DFT results

| Compound | Space group | Case | Method | Remark | Result |
|---|---|---|---|---|---|
| AgAlSe2 | P42/m | at 300 K | r2SCAN+rVV10 | - | κ_L 2.0 W m-1 K-1; lattice thermal conductivity without isotope scattering 2.0 W m-1 K-1; lattice thermal conductivity at a crystallite size of 100 nm 1.7 W m-1 K-1; thermal diffusivity α (lattice only) 1.5 mm²/s; C_V/V 1.36 MJ/(m³ K); heat-capacity-weighted mean anharmonic linewidth relative to frequency (%) 4.2 |
| Sn contact on GaSb(100) | - | - | r2SCAN with HSE06 band edges | this method failed a lab check: a barrier's change between two contacts on one III–V crystal; this method failed a lab check: a barrier's change between two nitrides or other such compounds on Si or Ge | Schottky barrier height for electrons 0.12 eV; Schottky barrier height for holes 0.42 eV |
| Nb2MoO6 | P2/c | - | r2SCAN+U | without LO-TO splitting | highest-frequency Γ mode without LO–TO splitting 725 cm^-1 |
| Zn2Fe3RhO8 | R-3m | - | r2SCAN+U | - | energy above the ground-state hull 0.0 meV/atom; crystallographic density D_x 5.81 g/cm3 |
| SrPt5 | P6/mmm | +2.4% biaxial strain in the (10-10) plane, other dimensions held | DFT-LDA | - | DOS near E_F (about ±0.2 eV) 0.681 states/eV per atom |
| Ca2Pt6Si | C2/m | - | r²SCAN | - | B_0 158 GPa |
| 1L-WSi2N4 supported on Pb(111) | - | - | r2SCAN+rVV10 with HSE06 band edges | this method failed a lab check: a barrier's change between two contacts, against spectra | Schottky barrier height for electrons 0.648 eV; Schottky barrier height for holes 2.046 eV |
| CaLa2Se4 | I-42d | - | r2SCAN+rVV10 | - | DOS effective mass m_d* of the conduction band 0.68 mₑ; N_c at 300 K 1.4e+19 cm⁻³; energy separation between the two lowest conduction bands 0.04 eV; hole eff. mass 0.86 mₑ; valence-band density-of-states effective mass 2.0 mₑ; effective valence band density of states (300 K) 6.9e+19 cm⁻³ |
| BiCuF6 | Fm-3m | - | HSE | - | theoretical VBM–CBM gap 1.7 eV |
| CaYNi4In2 | Pmm2 | - | r²SCAN | - | C44 19.3 GPa; C55 51.5 GPa; C66 72.7 GPa |
| ferroelectric orthorhombic HfO2(100) on a Ge4As2Te7(0001) substrate | - | - | r2SCAN+rVV10 | - | work of separation (WoS) 0.23 J/m^2; d_min (film–substrate) 3.03 Å; interface dipole (ID) 0.41 eV |
| LiAcVN3 | Cmcm | - | r2SCAN shifted to the HSE06 gap | - | theoretical E_onset − E_g 0.33 eV; lowest photon energy with direct absorption coefficient α_dir ≥ 10 μm⁻¹ 2.20 eV; 589 nm absorption coefficient due to k-conserving transitions 8.2 per μm; ideal solar cell efficiency for a 0.5 μm thick absorber with direct absorption only 21.4 % |
| Mn2Ni9Ga | P4/mmm | - | r²SCAN | - | C11 266 GPa; C12 151 GPa; C13 158 GPa; C33 261 GPa; C44 139 GPa; C66 138 GPa |
| CsAcHgTe3 | Cmcm | - | r2SCAN+rVV10 | - | electric field gradient V_zz at Cs -0.62 ×10²¹ V/m²; EFG asymmetry (Cs) 0.40; Cs quadrupolar coupling magnitude 0.052 MHz; max. NQR freq. (Cs) 0.011 MHz; electric field gradient V_zz at Ac 6.65 ×10²¹ V/m² |
| CsK2LaCl6 | R3 | - | r2SCAN+rVV10 | - | average Bader volume of Cs 39.5 Å³; average Bader volume of K 21.5 Å³; average Bader volume of La 21.3 Å³; average Bader volume of Cl 38.4 Å³ |
| MnPd7As2Te2 | I4/mmm | - | r²SCAN | - | ρλ figure of merit along the worst transport axis 37.1 ×10⁻¹⁶ Ω m²; current spin polarisation P 0.0 % |